{"compound": "CdSb2S4", "space_group": "C2/m", "method": "r2SCAN meta-GGA", "cell volume (Z = 2) [Å³]": 391.2}
{"compound": "ZrTi2N3", "space_group": "Immm, no. 71", "method": "PET-OMAD-S (machine-learned potential)", "unit-cell volume [Å³]": 122.2, "number of formula units Z": 2}